Computed values

Q: What does PBEsol+SOC give for CoCuSn2 in I-4m2?
A: The density of states within about 0.2 eV of the Fermi energy is 0.645 states/eV per atom, the maximum local spin moment is 0.798 μ_B and the magnitude of the largest atomic orbital magnetic moment is 0.082 μ_B.